Simulation summary

## ordered Ga0.75Al0.25N [Pm, no. 6]
r2SCAN meta-GGA results
isochoric heat capacity (50 K): 2.8 J/(mol K)
isochoric heat capacity (100 K): 11.0 J/(mol K)
isochoric heat capacity (200 K): 24.4 J/(mol K)
isochoric heat capacity (298 K): 33.6 J/(mol K)
isochoric heat capacity (600 K): 44.6 J/(mol K)
isochoric heat capacity (1000 K): 47.8 J/(mol K)

## fcc Ir
r2SCAN meta-GGA results
isochoric heat capacity (50 K): 7.3 J/(mol K)
isochoric heat capacity (100 K): 17.5 J/(mol K)
isochoric heat capacity (200 K): 22.7 J/(mol K)
isochoric heat capacity (298 K): 23.9 J/(mol K)
isochoric heat capacity (600 K): 24.7 J/(mol K)
isochoric heat capacity (1000 K): 24.8 J/(mol K)
measured: heat capacity 26 J/(mol K) (285 to 373 K, mean over the range)

## ScNiTeO6 [P4_2nm, no. 102]
r2SCAN+U results
isochoric heat capacity (50 K): 16.2 J/(mol K)
isochoric heat capacity (100 K): 57.6 J/(mol K)
isochoric heat capacity (200 K): 126.0 J/(mol K)
isochoric heat capacity (298 K): 164.7 J/(mol K)
isochoric heat capacity (600 K): 206.1 J/(mol K)
isochoric heat capacity (1000 K): 217.8 J/(mol K)

## MgB2F8 [C2/m, no. 12]
r2SCAN+rVV10 results
isochoric heat capacity (50 K): 42 J/(mol K)
isochoric heat capacity (100 K): 86 J/(mol K)
isochoric heat capacity (200 K): 146 J/(mol K)
isochoric heat capacity (298 K): 185 J/(mol K)
isochoric heat capacity (600 K): 239 J/(mol K)
isochoric heat capacity (1000 K): 260 J/(mol K)

## B2 NiSi [Pm-3m, no. 221]
r2SCAN meta-GGA results
isochoric heat capacity (50 K): 10.8 J/(mol K)
isochoric heat capacity (100 K): 26.0 J/(mol K)
isochoric heat capacity (200 K): 40.6 J/(mol K)
isochoric heat capacity (298 K): 45.2 J/(mol K)
isochoric heat capacity (600 K): 48.6 J/(mol K)
isochoric heat capacity (1000 K): 49.4 J/(mol K)
measured: NiSi (Pnma): heat capacity 10.9 cal/(mol K) (293 K)

## magnesium cobalt iron oxide (MgCoFe4O8) [R3m, no. 160]
r2SCAN+U results
isochoric heat capacity (50 K): 22 J/(mol K)
isochoric heat capacity (100 K): 88 J/(mol K)
isochoric heat capacity (200 K): 204 J/(mol K)
isochoric heat capacity (298 K): 266 J/(mol K)
isochoric heat capacity (600 K): 325 J/(mol K)
isochoric heat capacity (1000 K): 340 J/(mol K)

## intermetallic YbCdPb [P-62m, no. 189]
r2SCAN meta-GGA results
isochoric heat capacity (50 K): 50.7 J/(mol K)
isochoric heat capacity (100 K): 67.2 J/(mol K)
isochoric heat capacity (200 K): 72.6 J/(mol K)
isochoric heat capacity (298 K): 73.8 J/(mol K)
isochoric heat capacity (600 K): 74.7 J/(mol K)
isochoric heat capacity (1000 K): 74.7 J/(mol K)

## WMoTe4 [P-6m2]
r2SCAN+rVV10 results
isochoric heat capacity (50 K): 49.2 J/(mol K)
isochoric heat capacity (100 K): 100.8 J/(mol K)
isochoric heat capacity (200 K): 133.8 J/(mol K)
isochoric heat capacity (298 K): 142.2 J/(mol K)
isochoric heat capacity (600 K): 147.6 J/(mol K)
isochoric heat capacity (1000 K): 148.8 J/(mol K)

## MgGeAs2 [I-42d, no. 122]
r2SCAN meta-GGA results
isochoric heat capacity (50 K): 26.4 J/(mol K)
isochoric heat capacity (100 K): 56.4 J/(mol K)
isochoric heat capacity (200 K): 83.6 J/(mol K)
isochoric heat capacity (298 K): 92.0 J/(mol K)
isochoric heat capacity (600 K): 97.6 J/(mol K)
isochoric heat capacity (1000 K): 99.2 J/(mol K)

## MgGaF5 [P212121]
r2SCAN meta-GGA results
isochoric heat capacity (50 K): 18.2 J/(mol K)
isochoric heat capacity (100 K): 58.8 J/(mol K)
isochoric heat capacity (200 K): 115.5 J/(mol K)
isochoric heat capacity (298 K): 141.4 J/(mol K)
isochoric heat capacity (600 K): 164.5 J/(mol K)
isochoric heat capacity (1000 K): 170.8 J/(mol K)

## C6H6ClNO2 [P2_1/m, no. 11]
r2SCAN+rVV10 results
isochoric heat capacity (50 K): 46 J/(mol K)
isochoric heat capacity (100 K): 78 J/(mol K)
isochoric heat capacity (200 K): 118 J/(mol K)
isochoric heat capacity (298 K): 157 J/(mol K)
isochoric heat capacity (600 K): 251 J/(mol K)
isochoric heat capacity (1000 K): 315 J/(mol K)

## copper manganese oxide (Cu2Mn3O8) [C2/m, no. 12]
r2SCAN+U results
isochoric heat capacity (50 K): 20 J/(mol K)
isochoric heat capacity (100 K): 73 J/(mol K)
isochoric heat capacity (200 K): 173 J/(mol K)
isochoric heat capacity (298 K): 234 J/(mol K)
isochoric heat capacity (600 K): 296 J/(mol K)
isochoric heat capacity (1000 K): 313 J/(mol K)